Computed values

DFT-r2SCAN run on ScCrRh6 [P4/mmm] finished: magnetic moment = 0.00 μB/atom
DFT-PBEsol run on Pb2MnTeO6 [Fm-3m] (remark: not the ground state) finished: magnetic moment = 0.50 μB/atom